{"compound": "rhombohedral perovskite AlBiO3", "method": "DD-r²SCANH with spin-orbit coupling", "offset of the lowest direct gap above the band gap computed with DD-r²SCANH [eV]": 0.02}